DFT results

1. TlCl (thallium(I) chloride) (#187): r2SCAN meta-GGA formation energy per atom -1.2 eV atom⁻¹; vs lab value: TlCl (CsCl type, Pm-3m): formation enthalpy = -204 kJ/mol
2. AgAl3 (#139): DFT (PBEsol) electronic density of states near the Fermi level (within about 0.2 eV) 0.329 states/eV per atom, average electron speed at the Fermi level 13.33 10⁵ m/s, G_VRH 25.79 GPa, Hill-averaged Young's modulus 70.74 GPa, c11 154.3 GPa, c12 64.76 GPa